DFT results

At the HSE06 level, vanadium ditelluride (space group P63mc) (under 2 GPa pressure) (remark: doubtful) shows a magnetic moment of 0.52 μB/atom.
At the r2SCAN level, EuMg2As2 (space group P-3m1) shows a magnetic moment of 1.40 μB/atom.
According to r2SCAN, CrIrGa2 (space group Fm-3m) has a magnetic moment of 0.83 μB/atom.
According to r2SCAN+rVV10, CoNi3S4 (space group P-43m) has a magnetic moment of 0.17 μB/atom.